Bi7Ta3O18 (space group P1), interstitial Ta, in the growth that favours it most
functional: r2SCAN with HSE06 band edges
remark: further charges may be stable
formation energy with Fermi level at valence band top (charge +5): -7.39 eV
formation energy with Fermi level at valence band top (charge +3): -1.68 eV
formation energy with Fermi level at valence band top (charge +2): 1.27 eV
formation energy with Fermi level at valence band top (charge +1): 4.15 eV

Mo3CrAl2C2 (space group P3m1)
functional: rSCAN
computed band gap: 0.00 eV